Computed values

orthorhombic Ba3ZnGa4 in #59 was studied in r2SCAN, where its 5d-projected local density of states at the Fermi level per eV per barium atom equals 0.44, its 3d-projected local density of states at the Fermi level per eV per zinc atom equals 0.005, its 4s-projected local density of states at the Fermi level per eV per gallium atom equals 0.027 and its 4p-projected local density of states at the Fermi level per eV per gallium atom equals 0.31.

Within r2SCAN, tetragonal ThOTe (thorium oxytelluride) in #129 is found to have a thorium electric field gradient (Vzz) of 26.2 ×10²¹ V/m², an EFG asymmetry parameter η at the Th site of 0.00, a magnitude of the Th quadrupole coupling constant of 1968 MHz, a max. NQR freq. (Th) of 590 MHz, an oxygen electric field gradient (Vzz) of 0.163 ×10²¹ V/m² and an EFG asymmetry parameter η at the O site of 0.00.

Within r2SCAN+rVV10, a film of Na(110) on NiSi2(111) is found to have a W_sep of 1.47 J/m2, a work of adhesion (capped at twice the metal surface energy) of 0.53 J/m2, an angle of contact of 0 degrees and an interfacial distance of 2.15 Å.

Within r2SCAN, hexagonal Er8CoGa3 in #186 is found to have an elastic constant C11 of 111 GPa, an elastic constant C12 of 52.1 GPa, an elastic constant C13 of 43.6 GPa, an elastic constant C33 of 80.8 GPa and an elastic constant C44 of 48.9 GPa.

Within BEEF-vdW, orthorhombic GeS in Pnma (+4.5% shear strain between [010] and [100]) is found to have a lowest q = 0 optical phonon frequency ν_opt (minus sign if imaginary) of 26.56 cm^-1.

Within PET-OMat-S (machine-learned potential), tetragonal Mn2Ag3Al in #99 is found to have a lowest q = 0 optical phonon frequency ν_opt (minus sign if imaginary) of 64.94 cm^-1.

Fm-3m MgS(100) on I41/a AgTcO4(001) was studied in r2SCAN+rVV10, where its W_sep equals 0.912 J/m2, its shortest nearest-neighbor distance across the interface equals 2.09 Å and its interface dipole equals -0.368 eV.

Within r2SCAN+rVV10, orthorhombic Ba2MgP2 in #36 (at 600 K) is found to have a median velocity of phonons carrying heat along the worst-conducting direction of 1.8 km/s and a median phonon lifetime (heat-carrying modes, minimum-κ direction) of 9.8 ps.

LaI2 in I4/mmm was studied in r2SCAN+rVV10, where its layer thickness d (between outermost atomic centres) equals 3.81 Å, its relaxation strain of the exfoliated layer equals 0.0 %, its centre-to-centre layer separation in the crystal equals 7.01 Å and its shortest interlayer contact distance d_min equals 4.25 Å.

Within r2SCAN+rVV10, monoclinic SbTeSe4 in #10 is found to have a selenium 4p occupation number per atom of 4.4 and a barycentre of the filled part of the Se 4p band referenced to the Fermi energy of -2.82 eV.

Within r2SCAN+rVV10 with HSE06 band edges, a Si interstitial (Si_i) in chalcopyrite ZnSiSb2 (in the growth that favours it most) is found to have an E_form at the VBM (q = +2) of 2.43 eV, an E_form at the VBM (q = +1) of 2.83 eV, an E_form at the VBM (q = 0) of 3.25 eV, an E_form at the VBM (q = -1) of 4.00 eV and an E_form at the VBM (q = -2) of 4.79 eV.

Within HSE06, tetragonal V4WC4 in #87 is found to have a lowest q = 0 optical phonon frequency ν_opt (minus sign if imaginary) of 108.0 cm^-1.